Crystal  Symmetry  Functional  Result
C13H6F3I2N  P212121  rVV10  unit cell volume 1351 Å³; number of formula units Z 4
LuCuNiGe2  No. 119  WC  unit cell volume (Z = 2) 157.0 Å³
Ga3AlP4  R3m  GGA-PBEsol  unit cell volume (hexagonal axes) 484.1 Å³; number of atoms in the cell 24
Ti4VB6  No. 65  r²SCAN  unit cell volume (Z = 2) 214.7 Å³
Ta5VN6  No. 174  r²SCAN  unit cell volume 133.1 Å³; number of atoms in the cell 12; volume per atom 11.09 Å³
LaNi4B  No. 191  r²SCAN  unit cell volume (Z = 2) 154.4 Å³
AlVO3  P21/m  r2SCAN+U  unit cell volume (Z = 2) 108.0 Å³
LiNi2Al8  No. 14  r²SCAN  unit cell volume (22 atoms) 323.8 Å³
Ga5P3As2  No. 160  SevenNet-l3i5 (machine-learned potential)  unit cell volume (hexagonal axes) 656.0 Å³; number of formula units Z 3
HfZr2N4  No. 62  HSE  unit cell volume (28 atoms) 325.4 Å³
PSe2  No. 5  optB88-vdW  unit cell volume (Z = 8) 628.7 Å³
Fr2Cs2CuBr3  Cmmm  PET-MAD-S 1.6+D3(BJ) (machine-learned potential)  unit cell volume 756.3 Å³; number of formula units Z 2